Simulation summary

triclinic HfZr3O8 (P1) by r²SCAN => cell volume 140.5 Å³, number of atoms in the cell 12, volume per atom 11.71 Å³
NO2F (Cc) by r²SCAN+rVV10 => cell volume (Z = 4) 201.1 Å³